tetragonal Nb2HfN3 (No. 139); SevenNet-0 (machine-learned potential); volume of the unit cell 137.6 Å³; number of atoms in the cell 12
La2YLuO6 (Pm); PBE; unit cell volume (Z = 1) 153.4 Å³
tetragonal cadmium aluminum oxide (No. 111); rSCAN; volume of the unit cell 91.46 Å³; number of atoms in the cell 7
Y2AuCuGe2 (P3m1); PBEsol; unit cell volume 115.9 Å³; number of formula units Z 1
monoclinic LaCa2NaSe4 (No. 10); r2SCAN+rVV10; unit cell volume (Z = 1) 213.9 Å³
orthorhombic caesium tetraiodocadmate (No. 20); r2SCAN+rVV10; unit cell volume (Z = 4) 1349 Å³
orthorhombic Zn4YCa (No. 71); r2SCAN; cell volume V (12 atoms) 246.5 Å³
orthorhombic Ga5NiPdSr (No. 44); PET-OMat-S (machine-learned potential); unit-cell volume 297.5 Å³; number of atoms in the cell 16
hexagonal InLaSr (No. 194); r2SCAN+SOC; volume of the unit cell (Z = 2) 208.0 Å³; volume per atom 34.66 Å³
orthorhombic Ni3PdSi4 (No. 38); MACE-MPA-0 (machine-learned potential); cell volume V (Z = 2) 194.8 Å³
tetragonal RuHfSr2O6 (No. 123); PBE; cell volume V (10 atoms) 132.9 Å³; volume per atom 13.29 Å³
rhombohedral NiCo3La2 (No. 166); MACE-MPA-0 (machine-learned potential); volume of the conventional unit cell (hexagonal axes, 18 atoms) 294.1 Å³
tetragonal FeK4CsO4 (No. 82); PBE; unit cell volume (Z = 2) 585.0 Å³
triclinic Nb2VCr2N5 (No. 1); PBEsol (remark: doubtful); conventional cell volume 186.9 Å³; number of atoms in the cell 20
HP1-silicon(IV) sulfide (No. 14); LDA; unit cell volume 258.3 Å³; number of atoms in the cell 12; volume per atom 21.53 Å³
Zn3GaAl (C2/m); r2SCAN; cell volume V 330.0 Å³; number of formula units Z 4
monoclinic MgCaC2N4 (No. 12); PET-OMAD-S (machine-learned potential); unit cell volume (Z = 2) 199.7 Å³
orthorhombic PbFeO4B (No. 62); vdW-DF3-opt2; cell volume V 341.0 Å³; number of formula units Z 4; volume per atom 12.18 Å³
triclinic FeBiLi4Te2O12 (No. 1); r2SCAN; volume of the unit cell (Z = 1) 207.8 Å³
tetragonal ThBe4N4 (No. 140); SCAN; volume of the conventional unit cell 335.5 Å³; number of formula units Z 4
cubic CuCoAgW (No. 216); MACE-MPA-0 (machine-learned potential); volume of the conventional unit cell 224.6 Å³; number of atoms in the cell 16; volume per atom 14.04 Å³
Hf3NbO8 (Cmmm); PBEsol; volume of the conventional unit cell 250.6 Å³; number of formula units Z 2; volume per atom 10.44 Å³
orthorhombic NbMoCN (No. 25); PBEsol; cell volume (Z = 2) 83.54 Å³
cubic AlNi4Nb (No. 216); r2SCAN; unit cell volume (24 atoms) 292.3 Å³
tetragonal AlWV4 (No. 123); HSE06; volume of the unit cell 82.94 Å³; number of atoms in the cell 6
monoclinic W3S11 (No. 11); r2SCAN+rVV10; unit cell volume (Z = 2) 681.8 Å³; volume per atom 24.35 Å³
orthorhombic MnSc4Ge8 (No. 25); r2SCAN; volume of the unit cell 472.9 Å³; number of atoms in the cell 26
tetragonal scandium tellurate (No. 136); HSE06; unit cell volume 211.1 Å³; number of atoms in the cell 18
MoRu2IrAl2 (I4mm); optPBE-vdW; unit-cell volume 338.5 Å³; number of atoms in the cell 24
alpha-caesium lead chloride; PBE; conventional cell volume 189.2 Å³; number of atoms in the cell 5
cubic InCa3O4 (No. 225); r2SCAN; volume of the conventional unit cell 904.3 Å³; number of formula units Z 8
trigonal aluminum orthoarsenate (No. 152); r2SCAN+rVV10; volume of the conventional unit cell (18 atoms) 239.8 Å³